{"compound": "Zr4IrPd", "space_group": "Cmmm", "method": "DFT-r2SCAN", "convex hull distance ΔE_hull [meV atom⁻¹]": 31, "cohesive energy [eV per atom]": 6.26, "N(EF) [per eV per atom]": 0.59, "band value of the electronic specific heat coefficient [mJ/(mol K²)]": 8.28, "density [g/cm^3]": 9.36, "E_form (SOC) [eV per atom]": -0.592}